Simulation summary

- Ag3CuZnBeSi2Se7S [P1], donors: 10, acceptors: 10, bias: 0.3: HSE06 with spin-orbit coupling theoretical offset of the lowest direct gap above the band gap 0.01 eV, DOS effective mass of electrons in the n region 0.22 m_e